First-principles data

Within r²SCAN+rVV10 shifted to the HSE06 gap, Sr2MgBiP (space group Cmc21) is found to have a refractive index extrapolated to infinite wavelength of 2.92, a clamped-ion dielectric permittivity ε(∞) of 8.52, an optical constant n at 589 nm of 3.58, a long-wavelength birefringence of 0.086, a birefringence at 589 nm of 0.263 and a direct optical absorption onset E_onset at 1 μm⁻¹ of 1.85 eV.
tetragonal HgCu2O4 (space group No. 141) was studied in PET-OMat-S (machine-learned potential) (remark: without LO-TO splitting), where its maximum zone-center phonon frequency (no LO-TO splitting) equals 616 cm^-1.
Within r²SCAN, tetragonal RuNi4Sc5 (space group No. 123) is found to have a modulus of rigidity (G) of 52.7 GPa, a Young's modulus E of 138 GPa, a Poisson's ratio of 0.31, a mass density of 5.91 g cm⁻³, an inverse volume compressibility of 122 GPa and a universal anisotropy index (5G_V/G_R + K_V/K_R − 6) of 0.05.
Within r²SCAN, orthorhombic ScAg2F5 (space group No. 62) is found to have a mean atoms-in-molecules (AIM) charge on Ag of 0.80 e, a mean atoms-in-molecules (AIM) charge on Sc of 2.24 e and a mean atoms-in-molecules (AIM) charge on F of -0.77 e.
Within PBEsol+DMFT at 600 K with a fixed double counting, Ti4Mn2O (space group Fd-3m) (double counting: fixed, bands: pbesol, kelvin: 600) is found to have a DMFT magnetic-ion character of the band-edge states (lesser of the two edge values, 0 if there is no gap or a broad band defines it) of 0.00 %.
Within r²SCAN, orthorhombic ordered TiGa1.5Al0.5 (space group No. 65) is found to have a maximum ρλ over the transport axes of 24.7 ×10⁻¹⁶ Ω m².
Tl2ReO2F4 (space group C2/m) was studied in r²SCAN+rVV10 shifted to the HSE06 gap, where its direct optical absorption onset E_onset at 1 μm⁻¹ equals 3.29 eV, its calculated absorption onset relative to the band gap equals 0.07 eV, its direct optical absorption onset E_onset at 10 μm⁻¹ equals 4.87 eV, its linear absorption coefficient (direct transitions, 589 nm) equals 0.00 per μm and its maximum theoretical PV efficiency for a 0.5-micrometer-thick absorber (direct absorption only) equals 0.7 %.
Within r²SCAN, α-Ga2O3(0001) contacted by HfNi2Ga is found to have an interfacial energy per unit area (γ_int) of -1.09 J m-2.
Substitutional In on the Cd site in wurtz-stannite GaCd2AgS4 (in the growth that favours it most) was studied in r²SCAN with HSE06 band edges (remark: further charges may be stable), where its E_f(q = +1, E_F = E_VBM) equals -1.17 eV, its E_f(q = 0, E_F = E_VBM) equals 1.02 eV and its E_f(q = -1, E_F = E_VBM) equals 3.54 eV.
Within r²SCAN+rVV10, monoclinic iodosyl sulfate (space group No. 15) is found to have a calculated volume deformation potential of the minimum direct band gap of -0.55 eV and an inverse volume compressibility of 26.6 GPa.
Within the study of adsorption in the RPA (on RPBE's orbitals and structures), the (0001) surface plane of hexagonal CuPdLa (space group No. 189) is found to have a random-phase approximation (RPA) energy of atop-bound H minus that at its lowest-energy alternative site of 0.78 eV.
InGa3 (space group I4/mmm) was studied in GGA-PBEsol, where its E_f equals 0.05 eV per atom.
Within HSE, monoclinic RuW3CN (space group No. 5) is found to have a calculated bandgap energy of 0.00 eV.
trigonal La2O2S(01-11) covered by bcc Cs(110) was studied in r²SCAN+rVV10, where its closest atomic contact across the interface equals 3.10 angstrom and its interface dipole (ID) equals 0.197 eV.
orthorhombic CoGd2BaO5 (space group No. 71) was studied in r²SCAN+U, where its bulk-to-shear modulus ratio equals 2.11, its longitudinal sound velocity equals 5.41 km s⁻¹, its shear wave velocity equals 2.92 km s⁻¹, its average sound velocity equals 3.26 km s⁻¹, its Debye temperature T_D equals 400 K and its glass limit of κ_lat equals 1.1 W/m·K.
Within r²SCAN+rVV10, rhombohedral LiNbO3(11-20) covered by cubic TbHg(100) (remark: this method failed a lab check: work of separation) is found to have a work of separation of 2.79 J m-2.